First-principles data

Task: estimate the HSE12 result for monoclinic Ca3Ag2Zn in P2/m, monoclinic.
Answer: unit cell volume 157.1 Å³, number of formula units Z 1 and volume per atom 26.19 Å³